Simulation summary

Task: estimate the PBEsol+DMFT result for hexagonal Zr3Ti3Zn2Si [P-62m].
Answer: Sommerfeld coefficient γ 37.683 mJ/(mol K²)

Task: estimate the PBEsol+DMFT result for the orthorhombic TiW2NbO8 (010) surface [Cmm2] (6.9 Å film).
Answer: Sommerfeld coefficient γ 20.02 mJ/(mol K²)

Q: What does PBEsol+DMFT give for tetragonal Fe4Ga [I4/m]?
A: The Sommerfeld coefficient γ is 106.75 mJ/(mol K²).

Q: What does PBEsol+DMFT give for the tetragonal ScTiCo2 (110) surface [P4/mmm] (8.4 Å film)?
A: The Sommerfeld coefficient γ is 11.240 mJ/(mol K²).